Calculated properties

IrO2(100) on SiC(110) [F-43m] was studied in r2SCAN+rVV10 with HSE06 band edges (remark: this method failed a lab check: a barrier's change between two metals on one substrate), where its Schottky barrier height for electrons equals 1.28 eV and its Schottky barrier height for holes equals 0.94 eV. When IrO2 on SiC (4H) is measured, the Schottky barrier for electrons is 1.64 eV (298 K, as-deposited contact, zero-bias apparent barrier, I-V).

the interface between Pt and GaAs(100) was studied in r2SCAN with HSE06 band edges (remark: this method failed a lab check: a barrier's change between two contacts on one III–V crystal; this method failed a lab check: a barrier's change between two nitrides or other such compounds on Si or Ge), where its Schottky barrier height for electrons equals 0.86 eV and its Schottky barrier height for holes equals 0.37 eV. In experiments on Pt on GaAs, the Schottky barrier for electrons is 0.9 eV (300 K, n-type, CE surface, I-V) and the Schottky barrier for holes is 0.48 eV (300 K, p-type).

Within r2SCAN with HSE06 band edges, the interface between PdZn and SiGe(110) (remark: this method failed its lab check) is found to have a Schottky barrier height for electrons of 0.69 eV and a Schottky barrier height for holes of 0.34 eV.

NbGa3(101) on AlSb(110) was studied in r2SCAN+rVV10 with HSE06 band edges (remark: this method failed a lab check: a barrier's change between two metals on one substrate), where its Schottky barrier height for electrons equals 1.00 eV and its Schottky barrier height for holes equals 0.55 eV.

hexagonal C(0001) on InSe(0001) [P-6m2] was studied in r2SCAN+rVV10 with HSE06 band edges (remark: this method failed a lab check: a barrier's change between two metals on one substrate), where its Schottky barrier height for electrons equals 0.00 eV and its Schottky barrier height for holes equals 1.10 eV.

Within r2SCAN+rVV10 with HSE06 band edges, TaTe4(100) on CaSc2O4(001) (remark: this method failed a lab check: a barrier's change between two metals on one substrate) is found to have a Schottky barrier height for electrons of 2.65 eV and a Schottky barrier height for holes of 2.55 eV.

Within r2SCAN with HSE06 band edges, ZrOs2 on ZnO(0001) (remark: this method failed its lab check) is found to have a Schottky barrier height for electrons of -0.64 eV and a Schottky barrier height for holes of 3.14 eV.

the interface between CoSi2 and GaSb(100) was studied in r2SCAN with HSE06 band edges (remark: this method failed a lab check: a barrier's change between two contacts on one III–V crystal; this method failed a lab check: a barrier's change between two nitrides or other such compounds on Si or Ge), where its Schottky barrier height for electrons equals 0.39 eV and its Schottky barrier height for holes equals 0.15 eV.

RuAl(100) on Sb2Se3(100) was studied in r2SCAN+rVV10 with HSE06 band edges (remark: this method failed a lab check: a barrier's change between two metals on one substrate), where its Schottky barrier height for electrons equals 0.36 eV and its Schottky barrier height for holes equals 0.98 eV.

Within r2SCAN+rVV10 with HSE06 band edges, Pd3Sn(110) on monoclinic Ga2O3(100) (remark: this method failed a lab check: a barrier's change between two metals on one substrate) is found to have a Schottky barrier height for electrons of 0.49 eV and a Schottky barrier height for holes of 3.68 eV.

Within r2SCAN+rVV10 with HSE06 band edges, A15 W(100) on MgCN2(01-12) (remark: this method failed a lab check: a barrier's change between two metals on one substrate) is found to have a Schottky barrier height for electrons of 1.86 eV and a Schottky barrier height for holes of 3.16 eV.

Within r2SCAN with HSE06 band edges, the interface between Sc3Si5 and AlGaN2(10-10) (remark: this method failed its lab check) is found to have a Schottky barrier height for electrons of 1.07 eV and a Schottky barrier height for holes of 3.12 eV.

Within r2SCAN+rVV10 with HSE06 band edges, LaCuO3(11-20) on Gd2Sn2O7(110) (remark: this method failed a lab check: a barrier's change between two metals on one substrate; 4f levels left out) is found to have a Schottky barrier height for electrons of 3.44 eV and a Schottky barrier height for holes of 1.12 eV.

Within r2SCAN+rVV10 with HSE06 band edges, NdZn(110) on La2Hf2O7(110) (remark: this method failed a lab check: a barrier's change between two metals on one substrate; 4f levels left out) is found to have a Schottky barrier height for electrons of 1.43 eV and a Schottky barrier height for holes of 4.47 eV.

Within r2SCAN with HSE06 band edges, PtAl2 on GaN(000-1) (remark: this method failed its lab check) is found to have a Schottky barrier height for electrons of 0.77 eV and a Schottky barrier height for holes of 2.39 eV.

Within r2SCAN with HSE06 band edges, NbCr2 on AlGaN2(000-1) (remark: this method failed its lab check) is found to have a Schottky barrier height for electrons of 1.48 eV and a Schottky barrier height for holes of 2.71 eV.

Within r2SCAN+rVV10 with HSE06 band edges, P213 RhSi(100) on I4/mmm Sr4As2O(001) (remark: this method failed a lab check: a barrier's change between two metals on one substrate) is found to have a Schottky barrier height for electrons of 0.823 eV and a Schottky barrier height for holes of 0.925 eV.

the interface between HfZn2 and InAs(100) was studied in r2SCAN with HSE06 band edges (remark: this method failed its lab check), where its Schottky barrier height for electrons equals -0.56 eV and its Schottky barrier height for holes equals 0.81 eV.

Within r2SCAN+rVV10 with HSE06 band edges, HfRu(111) on TlInS2(0001) (remark: this method failed a lab check: a barrier's change between two metals on one substrate) is found to have a Schottky barrier height for electrons of -0.403 eV and a Schottky barrier height for holes of 1.19 eV.

Within r2SCAN+rVV10 with HSE06 band edges, LaRh2(110) on BiFeO3(11-20) (remark: this method failed a lab check: a barrier's change between two metals on one substrate) is found to have a Schottky barrier height for electrons of 1.06 eV and a Schottky barrier height for holes of 2.32 eV.

Within r2SCAN+rVV10 with HSE06 band edges, FeNi3(100) on CaO(100) (remark: this method failed a lab check: a barrier's change between two metals on one substrate) is found to have a Schottky barrier height for electrons of 1.65 eV and a Schottky barrier height for holes of 3.66 eV.

Within r2SCAN+rVV10 with HSE06 band edges, Al(111) on PbO(100) (remark: this method failed a lab check: a barrier's change between two metals on one substrate) is found to have a Schottky barrier height for electrons of 0.934 eV and a Schottky barrier height for holes of 1.97 eV.

Ti2AlN(0001) on CaZn2P2(0001) was studied in r2SCAN+rVV10 with HSE06 band edges (remark: this method failed a lab check: a barrier's change between two metals on one substrate), where its Schottky barrier height for electrons equals 0.57 eV and its Schottky barrier height for holes equals 0.93 eV.

Within r2SCAN+rVV10 with HSE06 band edges, PtCoO2(01-12) on AlInAs2(100) [zincblende (110)] (remark: this method failed a lab check: a barrier's change between two metals on one substrate) is found to have a Schottky barrier height for electrons of 0.43 eV and a Schottky barrier height for holes of 0.97 eV.

Within r2SCAN+rVV10 with HSE06 band edges, the Pd(111)/tetragonal zirconia-type ZrO2(001) interface is found to have a Schottky barrier height for electrons of 1.79 eV.

Within DFT-HSE06, Sn_Si substitutional defect at the C54 TiSi2(111)/Si(001) interface (1.12×10¹⁴ per cm²) (remark: an idealized interface; the same calculation in r2SCAN failed its lab check) is found to have an n-type SBH of 0.48 eV and a p-type Schottky barrier height of 0.67 eV.

VTe2/ML MoSi2N4 was studied in r2SCAN+rVV10 with HSE06 band edges (remark: this method failed a lab check: a barrier's change between two contacts, against spectra), where its Schottky barrier height for electrons equals 1.063 eV and its Schottky barrier height for holes equals 1.314 eV.

Within r2SCAN with HSE06 band edges, RuAl on AlN(0001) (remark: this method failed its lab check) is found to have a Schottky barrier height for electrons of 3.07 eV and a Schottky barrier height for holes of 2.54 eV.

Co2Al9(101) on t-ZrO2(101) was studied in r2SCAN+rVV10 with HSE06 band edges (remark: this method failed a lab check: a barrier's change between two metals on one substrate), where its Schottky barrier height for electrons equals 1.60 eV and its Schottky barrier height for holes equals 4.09 eV.

Within r2SCAN+rVV10 with HSE06 band edges, V2C(010) on rhombohedral Ga2O3(0001) (remark: this method failed a lab check: a barrier's change between two metals on one substrate) is found to have a Schottky barrier height for electrons of 0.593 eV and a Schottky barrier height for holes of 4.04 eV.

the interface of Pt(110) on β-Ga2O3(100) was studied in DFT-r2SCAN (remark: an idealized interface; this method failed its lab check on Si and Ge), where its n-type SBH equals 0.70 eV and its p-type Schottky barrier height equals 2.32 eV.

AuIn2 on AlP(110) was studied in r2SCAN with HSE06 band edges (remark: this method failed its lab check), where its Schottky barrier height for electrons equals 0.94 eV and its Schottky barrier height for holes equals 1.31 eV.